Calculated properties

[hybrid DFT (HSE06)] CuZn2AlTe4 [I-42m, No. 121], H interstitial defect: trap level E_t − E_v (+1/-1) = 0.83 eV, trap depth E_c − E_t (+1/-1) = 1.43 eV
[DFT (r2SCAN)] CoIr2 [P63mc, No. 186], (10-10) surface: surface formation energy = 2.48 J m⁻²
[r2SCAN+rVV10] Pb3Bi2Se6 [R-3m, No. 166]: computed minimum vertical band gap = 0.719 eV
[DFT (r2SCAN)] Pd15WSe32 [P-1, No. 2]: shear modulus = 28 GPa, modulus of elasticity in tension = 72 GPa
[DFT (r2SCAN)] MoCrAl2B2 [Amm2, No. 38]: elastic stiffness constant C11 = 424 GPa, elastic stiffness constant C12 = 131 GPa, elastic stiffness constant C13 = 134 GPa, elastic stiffness constant C22 = 371 GPa, elastic stiffness constant C23 = 146 GPa, elastic stiffness constant C33 = 317 GPa
[the RPA on formation and cohesion (on r2SCAN's orbitals)] CrTiTe4 [C2/m]: E_coh (RPA) = 3.37 eV/atom
[DFT (r2SCAN)] Zr5In2Si2 [Cmce]: optical dielectric constant (real part, 633 nm) = 3.4, Im(ε) at 633 nm = 20
[DFT (r2SCAN)] Fe7Ga [I4/mmm, No. 139]: unscreened plasma energy of the conduction electrons = 4.76 eV, minimum principal-axis bare plasma energy ħω_p,min = 4.52 eV, lowest plasmon energy ħω_pl = 16.32 eV, negative of the ratio of the real to the imaginary part of the permittivity at 633 nm = 0.15, percentage of solar radiation absorbed by an opaque slab = 37 %, T_lum (film thickness 10 nm) = 27 %
[DFT (r2SCAN)] TiPd9Zn2 [P4/mmm, No. 123]: optical absorption per unit volume of a small spherical particle in water between 400 and 700 nm = 12 μm²/μm³, optical absorption per unit volume of a small spherical particle in water between 700 and 1350 nm = 4.1 μm²/μm³
[DFT (r2SCAN)] La3AgSiS7 [P63, No. 173]: Ag 4d PDOS per atom integrated over occupied states = 9.8, occupied Ag 4d band center relative to the valence band maximum = -3.58 eV, La 5d PDOS per atom integrated over occupied states = 1.7, La 4f PDOS per atom integrated over occupied states = 0.2, occupied La 4f band center relative to the valence band maximum = -1.32 eV, Si 3p PDOS per atom integrated over occupied states = 2.2
[DFT (r2SCAN)] LaPd4Ga2Al [R-3m, No. 166]: N(E_F) = 0.50 per eV per atom
[r2SCAN+rVV10] Rb5CoO2Se [P4/mmm, No. 123]: effective mass of electrons = 1.00 m0
[DD-r2SCANH with spin-orbit coupling] ordered CaHg0.5Cd0.5Se2 [I-42m, No. 121]: DD-r2SCANH minimum direct gap minus fundamental gap = 0.07 eV
[r2SCAN+rVV10] Rb2ZnSnSe4 [I-42m, No. 121]: average atomic basin volume of rubidium from Bader analysis = 25.2 Å3, average atomic basin volume of zinc from Bader analysis = 15.1 Å3, average atomic basin volume of tin from Bader analysis = 20.5 Å3, average atomic basin volume of selenium from Bader analysis = 35.8 Å3
[r2SCAN+U] Ba3La2Cr2Ti3O15 [Cmmm, No. 65]: VB1–VB2 splitting in the spin channel of the VBM = 0.00 eV
[r2SCAN+U] LaNiPuO6 [P-31c]: in-plane (ab) electron effective mass = 32 m0
[DFT (r2SCAN)] AlZrSbO6 [P42nm, No. 102], (111) surface, O-terminated, with Sb beneath, from the bulk band edges: surface ionisation energy = 7.07 eV
[DFT (r2SCAN)] BaAgGa6 [P4/mmm, No. 123]: elastic stiffness constant C44 = 20.93 GPa, Poisson's ratio (Hill) = 0.332, speed of sound (longitudinal, polycrystalline) = 3.730 km/s, polycrystalline shear wave velocity = 1.870 km/s, Debye temperature from elastic constants = 226.1 K
[r2SCAN+rVV10] Nb5Ge [P-62m]: ΔE_f = 0.06 eV/atom
[DFT (r2SCAN)] Sc2NiSi2 [P4/mbm, No. 127]: N(E_F) = 0.41 per eV per atom
[linear response in r2SCAN] Sc6BeTe2 [P-62m]: λ_ep (r2SCAN) = 0.55
[r2SCAN + SOC] AgGaO2 [Pna21, No. 33] (remark: The undoped crystal's own electrons and holes change the coefficient by 10 μV/K or more up to 10¹⁹ per cm³ at 600 K and up to 10²⁰ at 900 K, and the second set's often at heavier doping and lower temperature too. Those values, of which some even have their sign reversed, hang on the gap, and on giving electrons and holes the same relaxation time. r2SCAN usually makes a gap too narrow. HSE06 gives these bands a gap of 1.78 eV; The holes are so heavy that they may hop rather than move in bands, which the calculation assumes): thermopower S (undoped, a direction, 600 K) = -470 μV K⁻¹, thermopower S (undoped, a direction, 900 K) = -313 μV K⁻¹, intrinsic Seebeck coefficient along the b axis at 600 K = -446 μV K⁻¹, intrinsic Seebeck coefficient along the b axis at 900 K = -298 μV K⁻¹, Seebeck tensor component S_cc at 600 K without doping = -462 μV K⁻¹, Seebeck tensor component S_cc at 900 K without doping = -306 μV K⁻¹
[DFT (r2SCAN)] CaGaSn [P63/mmc, No. 194]: Ca 3d partial density of states at the Fermi level per eV per Ca atom = 0.089, Ga 4s partial density of states at the Fermi level per eV per Ga atom = 0.045, Ga 4p partial density of states at the Fermi level per eV per Ga atom = 0.043, Sn 5s partial density of states at the Fermi level per eV per Sn atom = 0.012, Sn 5p partial density of states at the Fermi level per eV per Sn atom = 0.072
[DFT (r2SCAN)] Cu2ZnSiTe2S2 [C2, No. 5]: α_e = 0.208, polaron binding energy for electrons = 6.7 meV, conduction-band polaron mass = 0.18 m0, hole Fröhlich coupling constant = 0.483, binding energy of the hole polaron = 16 meV, mean energy of the longitudinal polar phonons = 32 meV